Calculated properties

Compound  Symmetry  System  Theory  Lattice thermal conductivity κ_pure of isotopically pure material [W/mK]  ρc_v [MJ/(m³ K)]  Heat-capacity-weighted anharmonic linewidth-to-frequency ratio in percent  Third-order anharmonic force in classically sampled thermal configurations as a percent of the harmonic force
lanthanum gallium garnet  Ia3̄d  calculated at 600 K  r2SCAN  3.7  3.05  4.2  22
Zn₄P₆N₁₂S  I4̄3m  calculated at 600 K  r2SCAN  13  2.93  1.6  16